* V2FePd6 in Fmmm: r2SCAN states at the Fermi level per eV per atom of its element (V 3d) 0.80, states at the Fermi level per eV per atom of its element (Fe 3d) 0.54, states at the Fermi level per eV per atom of its element (Pd 4d) 0.33
* Mg6SrSi2 in #123: r2SCAN states at the Fermi level per eV per atom of its element (Sr 4d) 0.34, states at the Fermi level per eV per atom of its element (Si 3p) 0.31
* Au2PdMg8 in #12: r2SCAN states at the Fermi level per eV per atom of its element (Pd 4d) 0.10, states at the Fermi level per eV per atom of its element (Au 5d) 0.032
* Zn12Y in #139: r2SCAN states at the Fermi level per eV per atom of its element (Y 4d) 0.52, states at the Fermi level per eV per atom of its element (Zn 3d) 0.005
* AuPd15Mn4 in #123: r2SCAN states at the Fermi level per eV per atom of its element (Mn 3d) 0.19, states at the Fermi level per eV per atom of its element (Pd 4d) 0.90, states at the Fermi level per eV per atom of its element (Au 5d) 0.17
* Mo2W5V in #139: r2SCAN states at the Fermi level per eV per atom of its element (V 3d) 0.59, states at the Fermi level per eV per atom of its element (W 5d) 0.31, states at the Fermi level per eV per atom of its element (Mo 4d) 0.35
* BaMg10Ag2 in Fmmm: r2SCAN states at the Fermi level per eV per atom of its element (Ba 5d) 1.78, states at the Fermi level per eV per atom of its element (Ag 4d) 0.048
* LaRh5SnP2 in P4/mmm: r2SCAN states at the Fermi level per eV per atom of its element (La 5d) 0.33, states at the Fermi level per eV per atom of its element (La 4f) 0.071, states at the Fermi level per eV per atom of its element (Rh 4d) 0.35, states at the Fermi level per eV per atom of its element (Sn 5s) 0.11, states at the Fermi level per eV per atom of its element (Sn 5p) 0.14, states at the Fermi level per eV per atom of its element (P 3p) 0.31
* FeSc4Te in #15: r2SCAN states at the Fermi level per eV per atom of its element (Sc 3d) 0.47, states at the Fermi level per eV per atom of its element (Fe 3d) 0.41, states at the Fermi level per eV per atom of its element (Te 5s) 0.008, states at the Fermi level per eV per atom of its element (Te 5p) 0.041
* Pt2RhCo in #65: r2SCAN states at the Fermi level per eV per atom of its element (Co 3d) 1.01, states at the Fermi level per eV per atom of its element (Rh 4d) 1.18, states at the Fermi level per eV per atom of its element (Pt 5d) 0.60
* Ni7La2P4 in #31: r2SCAN states at the Fermi level per eV per atom of its element (La 5d) 0.53, states at the Fermi level per eV per atom of its element (La 4f) 0.069, states at the Fermi level per eV per atom of its element (Ni 3d) 0.56, states at the Fermi level per eV per atom of its element (P 3p) 0.30
* Ir2Ta9S6 in P-62m: r2SCAN states at the Fermi level per eV per atom of its element (Ir 5d) 0.48, states at the Fermi level per eV per atom of its element (Ta 5d) 0.46, states at the Fermi level per eV per atom of its element (S 3p) 0.054
* Pt2CoTi in #139: r2SCAN states at the Fermi level per eV per atom of its element (Ti 3d) 0.66, states at the Fermi level per eV per atom of its element (Co 3d) 0.47, states at the Fermi level per eV per atom of its element (Pt 5d) 0.15
* Bi2AuCuMg2 in #6: r2SCAN states at the Fermi level per eV per atom of its element (Cu 3d) 0.054, states at the Fermi level per eV per atom of its element (Au 5d) 0.043, states at the Fermi level per eV per atom of its element (Bi 6s) 0.019, states at the Fermi level per eV per atom of its element (Bi 6p) 0.18
* AlZnCu2La in #119: r2SCAN states at the Fermi level per eV per atom of its element (La 5d) 1.42, states at the Fermi level per eV per atom of its element (La 4f) 0.13, states at the Fermi level per eV per atom of its element (Cu 3d) 0.14, states at the Fermi level per eV per atom of its element (Zn 3d) 0.015, states at the Fermi level per eV per atom of its element (Al 3p) 1.11
* FrPbSn in P4/nmm: r2SCAN states at the Fermi level per eV per atom of its element (Pb 6s) 0.084, states at the Fermi level per eV per atom of its element (Pb 6p) 0.25, states at the Fermi level per eV per atom of its element (Sn 5s) 0.012, states at the Fermi level per eV per atom of its element (Sn 5p) 0.28